{"formula": "orthorhombic O3RuSr", "xc": "r2SCAN meta-GGA", "largest site-resolved magnetic moment [μB]": 1.02, "volume magnetization μ_0M [T]": 0.00, "energy of the lowest non-ferromagnetic order relative to the ferromagnetic state [meV per magnetic atom]": -22, "experimental value": "ordered moment = 1.4 μB (perovskite, for Ru, neutron diffraction), saturation magnetisation = 0.201 T (orthorhombic perovskite, low-temperature value)"}